Calculated properties

## cadmium telluride
PET-MAD-S 1.6 (machine-learned potential) results
volume of the conventional unit cell: 281.6 Å³
number of formula units Z: 4

## hexagonal Fe3CuO5 (space group P-62m)
r²SCAN+U results
volume of the conventional unit cell (9 atoms): 170.9 Å³

## trigonal ScAuSe2 (space group P3m1)
GGA-PBEsol results
volume of the conventional unit cell: 97.88 Å³
number of formula units Z: 1

## tetragonal NiFeO2 (space group P4/mmm)
GGA-PBE results
volume of the conventional unit cell (4 atoms): 38.48 Å³
volume per atom: 9.621 Å³